Sr3TlBi2 (Immm, orthorhombic) | r²SCAN+rVV10 | formation energy per atom: -0.95 eV per atom
LaRh(BO3)2 (R-3, rhombohedral) | r²SCAN | formation energy per atom: -2.51 eV per atom